Simulation summary

## Hg$_3$Te$_2$Se (P3$_1$, trigonal)
r2SCAN+rVV10 results
E$_f$: -0.2 eV atom⁻¹